Simulation summary

Crystal, Symmetry, Method, Result
K2LaIO6, Fm-3m, r2SCAN with spin–orbit coupling, valence-band split-off energy 0.018 eV; valence-band spin-splitting energy 0.00 meV; valence-band spin-splitting constant 0.00 eV Å; magnitude of the conduction-band spin splitting 0.00 meV; spin-splitting parameter α of the conduction band 0.00 eV Å
Sr4P2O, Cmce, r2SCAN with spin–orbit coupling, valence-band split-off energy 0.056 eV; valence-band spin-splitting energy 0.00 meV; valence-band spin-splitting constant 0.00 eV Å; magnitude of the conduction-band spin splitting 0.00 meV; spin-splitting parameter α of the conduction band 0.00 eV Å
BaCaYSbO6, F-43m, r2SCAN with spin–orbit coupling, valence-band split-off energy 0.018 eV; valence-band spin-splitting energy 0.00 meV; magnitude of the conduction-band spin splitting 0.00 meV
Ba2HfSnO6 (barium hafnium tin oxide), "Fm-3m, #225", r2SCAN with spin–orbit coupling, valence-band split-off energy 0.018 eV; valence-band spin-splitting energy 0.00 meV; valence-band spin-splitting constant 0.00 eV Å; magnitude of the conduction-band spin splitting 0.00 meV; spin-splitting parameter α of the conduction band 0.00 eV Å
CuGaGeTe4, "I-4, #82", r2SCAN with spin–orbit coupling, valence-band split-off energy 0.66 eV; valence-band spin-splitting energy 0.00 meV; valence-band spin-splitting constant 0.29 eV Å; magnitude of the conduction-band spin splitting 0.00 meV; spin-splitting parameter α of the conduction band 0.12 eV Å
Zn3As2 (zinc arsenide), "P4_2/nmc, #137", r2SCAN with spin–orbit coupling, valence-band split-off energy 0.26 eV; valence-band spin-splitting energy 0.00 meV; valence-band spin-splitting constant 0.00 eV Å; magnitude of the conduction-band spin splitting 0.00 meV; spin-splitting parameter α of the conduction band 0.00 eV Å
CsK3O2 (cesium potassium oxide), "Pn-3m, #224", r2SCAN with spin–orbit coupling, valence-band split-off energy 0.12 eV; valence-band spin-splitting energy 0.00 meV; valence-band spin-splitting constant 0.00 eV Å; magnitude of the conduction-band spin splitting 0.00 meV; spin-splitting parameter α of the conduction band 0.00 eV Å
ZnIn3AsSe4, "P1, #1", r2SCAN with spin–orbit coupling, valence-band split-off energy 0.36 eV; valence-band spin-splitting energy 6 meV; valence-band spin-splitting constant 0.29 eV Å; magnitude of the conduction-band spin splitting 0.00 meV; spin-splitting parameter α of the conduction band 0.07 eV Å
LiScZrS4 (lithium scandium zirconium sulfide), "Imma, #74", r2SCAN with spin–orbit coupling, valence-band split-off energy 0.10 eV; valence-band spin-splitting energy 0.00 meV; valence-band spin-splitting constant 0.00 eV Å; magnitude of the conduction-band spin splitting 0.00 meV; spin-splitting parameter α of the conduction band 0.00 eV Å
InAlSb2 (indium aluminum antimonide), "I-42d, #122", r2SCAN with spin–orbit coupling, valence-band split-off energy 0.69 eV; valence-band spin-splitting energy 0.00 meV; magnitude of the conduction-band spin splitting 0.00 meV
MgHfF6 (magnesium hafnium fluoride), "Fm-3m, #225", r2SCAN with spin–orbit coupling, valence-band split-off energy 0.032 eV; valence-band spin-splitting energy 0.00 meV; valence-band spin-splitting constant 0.00 eV Å; magnitude of the conduction-band spin splitting 0.00 meV; spin-splitting parameter α of the conduction band 0.00 eV Å
Hf2ZrPt4Sb4, I-42m, r2SCAN with spin–orbit coupling, valence-band split-off energy 0.54 eV; valence-band spin-splitting energy 7 meV; valence-band spin-splitting constant 0.25 eV Å; magnitude of the conduction-band spin splitting 17 meV; spin-splitting parameter α of the conduction band 0.43 eV Å
FrMg4P3, P4/mmm, r2SCAN with spin–orbit coupling, valence-band split-off energy 0.12 eV; valence-band spin-splitting energy 0.00 meV; valence-band spin-splitting constant 0.00 eV Å; magnitude of the conduction-band spin splitting 0.00 meV; spin-splitting parameter α of the conduction band 0.00 eV Å